Computed values

| crystal | symmetry | theory | layer thickness d (between outermost atomic centres) [Å] | bulk layer spacing d [Å] | shortest interatomic distance between layers [Å] |
|---|---|---|---|---|---|
| AuTeSe₄ | C2/m | r2SCAN+rVV10 | 2.36 | 3.85 | 3.27 |